Crystal	Space group	Case	Functional	Result
MgSb₂F₁₂	P-1, No. 2	-	r2SCAN+rVV10	vibrational entropy (50 K) 32 J/(mol K); vibrational entropy (100 K) 100 J/(mol K); vibrational entropy (200 K) 237 J/(mol K); vibrational entropy (298 K) 345 J/(mol K); vibrational entropy (600 K) 574 J/(mol K); vibrational entropy (1000 K) 758 J/(mol K)
Mn2FeRh3	P4/mmm	-	r2SCAN	energy above hull 6 meV/atom; cohesive energy 4.95 eV/atom; states at Fermi level 0.64 per eV per atom; unenhanced Sommerfeld coefficient 9.06 mJ/(mol K²); density 9.52 g/cm³
GaCo₃C	Pm-3m, No. 221	-	r2SCAN	energy above hull 101 meV/atom; cohesive energy 4.90 eV/atom; states at Fermi level 0.36 per eV per atom; unenhanced Sommerfeld coefficient 4.30 mJ/(mol K²); density 8.29 g/cm³
Bi12GaO20	I23	-	r2SCAN	energy above hull 23 meV/atom; cohesive energy 3.95 eV/atom; states at Fermi level 0.38 per eV per atom; unenhanced Sommerfeld coefficient 29.4 mJ/(mol K²); density 9.27 g/cm³; formation energy with spin-orbit coupling -1.153 eV/atom
Pd₆Sr₂As₃	P-62m, No. 189	-	r2SCAN	energy above hull 11 meV/atom; cohesive energy 4.11 eV/atom; states at Fermi level 0.23 per eV per atom; unenhanced Sommerfeld coefficient 5.9 mJ/(mol K²); density 8.06 g/cm³
Sn₂AuNi₂Sb₂	R-3m, No. 166	(10-11) surface plane, 7.3 Å slab	PBEsol+DMFT	electronic heat capacity coefficient γ 8.575 mJ/(mol K²)
Ca2Rh4SbAs3	P-4m2	-	r2SCAN	energy above hull 84 meV/atom; cohesive energy 4.49 eV/atom; states at Fermi level 0.49 per eV per atom; unenhanced Sommerfeld coefficient 11.6 mJ/(mol K²); density 7.47 g/cm³; formation energy with spin-orbit coupling -0.779 eV/atom
SnTa₂	I4/mmm, No. 139	-	r2SCAN	lowest optical phonon at the zone centre (negative if imaginary) 153.6 cm⁻¹; mean linear thermal expansion coefficient at 300 K 6.958 10⁻⁶/K; thermal expansion coefficient across the c axis at 300 K 5.349 10⁻⁶/K; thermal expansion coefficient along the c axis at 300 K 10.18 10⁻⁶/K; mean Grüneisen parameter at 300 K 1.742; heat capacity at constant pressure at 300 K 73.65 J/(mol K)
Al₂Au₂Ba₃	Immm, No. 71	-	r2SCAN	energy above hull 80 meV/atom; cohesive energy 3.41 eV/atom; states at Fermi level 0.64 per eV per atom; unenhanced Sommerfeld coefficient 10.57 mJ/(mol K²); density 6.28 g/cm³; formation energy with spin-orbit coupling -0.544 eV/atom
GaAl₂Co₃	P-3m1, No. 164	-	PET-OMAD-S (machine-learned potential)	mean linear thermal expansion coefficient at 300 K 10.37 10⁻⁶/K; mean Grüneisen parameter at 300 K 1.743; heat capacity at constant pressure at 300 K 134.34 J/(mol K); entropy at 298.15 K 142.56 J/(mol K)
Zn₅Co₆Hf	Cmmm, No. 65	-	r2SCAN	energy above hull 124 meV/atom; cohesive energy 3.51 eV/atom; states at Fermi level 0.57 per eV per atom; unenhanced Sommerfeld coefficient 16.0 mJ/(mol K²); density 9.47 g/cm³; formation energy with spin-orbit coupling -0.005 eV/atom
K2Ce3S6	C2/m	-	r2SCAN+rVV10	energy above hull 30 meV/atom; cohesive energy 5.13 eV/atom; states at Fermi level 1.25 per eV per atom; unenhanced Sommerfeld coefficient 32.5 mJ/(mol K²); density 3.50 g/cm³
AlMn₅Ti₃	P6₃/mcm, No. 193	double counting: fixed, bands: pbesol, kelvin: 600	PBEsol+DMFT at 600 K with a fixed double counting	magnetic ions' share of the states at the poorer edge of the gap by DMFT, taken as 0 if there is no gap or a wide band sets it 0.00 %; electronic heat capacity coefficient by DMFT 35.1 mJ/(mol K²)
RuVNb	P4/nmm, No. 129	-	r2SCAN	energy above hull 70 meV/atom; cohesive energy 6.05 eV/atom; states at Fermi level 0.72 per eV per atom; unenhanced Sommerfeld coefficient 5.10 mJ/(mol K²); density 9.02 g/cm³
PdLa₂Mg₂	I4/mmm, No. 139	+3% (001) biaxial strain	PBEsol+DMFT	electronic heat capacity coefficient γ 10.255 mJ/(mol K²)
SnLa₃Sb₂	Immm, No. 71	-	r2SCAN+rVV10	energy above hull 95 meV/atom; cohesive energy 4.86 eV/atom; states at Fermi level 0.57 per eV per atom; unenhanced Sommerfeld coefficient 7.98 mJ/(mol K²); density 6.18 g/cm³; formation energy with spin-orbit coupling -1.241 eV/atom
Al₄Cu₃NiY₂	P-4m2, No. 115	-	r2SCAN	energy above hull 62 meV/atom; cohesive energy 4.37 eV/atom; states at Fermi level 0.52 per eV per atom; unenhanced Sommerfeld coefficient 12.3 mJ/(mol K²); density 5.26 g/cm³
PtIrRh	I4mm, No. 107	-	r2SCAN	energy above hull 43 meV/atom; cohesive energy 6.07 eV/atom; states at Fermi level 1.33 per eV per atom; unenhanced Sommerfeld coefficient 9.42 mJ/(mol K²); density 18.82 g/cm³; formation energy with spin-orbit coupling 0.003 eV/atom
CuRhZr	Imm2, No. 44	-	r2SCAN	energy above hull 67 meV/atom; cohesive energy 5.53 eV/atom; states at Fermi level 0.39 per eV per atom; unenhanced Sommerfeld coefficient 2.76 mJ/(mol K²); density 9.03 g/cm³
BeSm₂O₄	Pna2₁, No. 33	-	r2SCAN, harmonic, at constant volume	harmonic heat capacity at 298 K by r2SCAN 129.5 J/(mol K)
GaCoGe	F-43m, No. 216	-	PET-OMAD-S (machine-learned potential)	lowest optical phonon at the zone centre (negative if imaginary) 187.2 cm⁻¹; mean linear thermal expansion coefficient at 300 K 13.97 10⁻⁶/K; mean Grüneisen parameter at 300 K 2.060; heat capacity at constant pressure at 300 K 72.42 J/(mol K); entropy at 298.15 K 99.15 J/(mol K)
Ti2FeP	P21/m	-	r2SCAN	energy above hull 180 meV/atom; cohesive energy 5.06 eV/atom; states at Fermi level 0.56 per eV per atom; unenhanced Sommerfeld coefficient 5.28 mJ/(mol K²); density 5.36 g/cm³
RhTi3S6	R-3	-	r2SCAN	energy above hull 0.0 meV/atom; cohesive energy 5.13 eV/atom; states at Fermi level 0.52 per eV per atom; unenhanced Sommerfeld coefficient 12.3 mJ/(mol K²); density 4.22 g/cm³
In3NPAs	Imm2	-	PBEsol	lowest optical phonon at the zone centre (negative if imaginary) 46.28 cm⁻¹; mean linear thermal expansion coefficient at 300 K 4.145 10⁻⁶/K; mean Grüneisen parameter at 300 K 0.573; heat capacity at constant pressure at 300 K 135.18 J/(mol K); entropy at 298.15 K 196.98 J/(mol K)